Compound & Space group & Functional & Magnetization M [μB/atom] \\
\hline
KLi2Al3AsP3 & Imm2 & r2SCAN+rVV10 & 0.00 \\
Ca$_{2}$RuO$_{4}$ (dicalcium ruthenate) & Pbca & r²SCAN & 0.00 \\
KYb(BH$_{4}$)$_{4}$ & C2/c & r²SCAN & 0.00 \\
K$_{2}$Sn$_{2}$Se$_{3}$ & I2$_{1}$3 & r²SCAN & 0.00 \\
ScTiAg4 & P4/mmm & SOGGA & 0.09 \\
NaCuTe & P6$_{3}$/mmc & r²SCAN & 0.00 \\
Ba8Zn2Ga & C2/m & r²SCAN & 0.02 \\
Fr2PaAt6 & Fm-3m & r2SCAN+rVV10 & 0.00 \\